- MnRh2S4 (space group Fd-3m, No. 227): r²SCAN one-dimensional r.m.s. amplitude of vibration of manganese atoms at 298 K 0.086 Å, one-dimensional r.m.s. amplitude of vibration of rhodium atoms at 298 K 0.066 Å, one-dimensional r.m.s. amplitude of vibration of sulfur atoms at 298 K 0.076 Å
- TaRu7 (space group P-6m2, No. 187): r²SCAN one-dimensional r.m.s. amplitude of vibration of tantalum atoms at 298 K 0.055 Å, one-dimensional r.m.s. amplitude of vibration of ruthenium atoms at 298 K 0.054 Å
- Sr2HfO4 (space group P42/ncm): r²SCAN one-dimensional r.m.s. amplitude of vibration of strontium atoms at 298 K 0.087 Å, one-dimensional r.m.s. amplitude of vibration of hafnium atoms at 298 K 0.060 Å, one-dimensional r.m.s. amplitude of vibration of oxygen atoms at 298 K 0.102 Å
- Cs2RbAs2Cl9 (space group P-3m1, No. 164): r²SCAN+rVV10 one-dimensional r.m.s. amplitude of vibration of cesium atoms at 298 K 0.160 Å, one-dimensional r.m.s. amplitude of vibration of rubidium atoms at 298 K 0.214 Å, one-dimensional r.m.s. amplitude of vibration of arsenic atoms at 298 K 0.129 Å, one-dimensional r.m.s. amplitude of vibration of chlorine atoms at 298 K 0.169 Å
- Ba5Sm8Mn4O21 (space group I4/m, No. 87): r²SCAN+U one-dimensional r.m.s. amplitude of vibration of barium atoms at 298 K 0.094 Å, one-dimensional r.m.s. amplitude of vibration of samarium atoms at 298 K 0.065 Å, one-dimensional r.m.s. amplitude of vibration of manganese atoms at 298 K 0.074 Å, one-dimensional r.m.s. amplitude of vibration of oxygen atoms at 298 K 0.093 Å